First-principles data

Compound; Space group; Case; Functional; Result
strontium neptunium oxide (Sr5Np5O18); P-1; -; r²SCAN+U; "energy above the ground-state hull 0.0 meV per atom; crystal density 7.44 g/cm^3"
scandium titanium nitride (ScTiN2); P4/mmm; (001) slab, ScN termination above TiN and, on the other side, TiN termination above ScN; DFT-r2SCAN; "average surface energy 1.47 J/m^2; mean surface stress (fxx + fyy)/2 (tension positive) 3.1 N/m"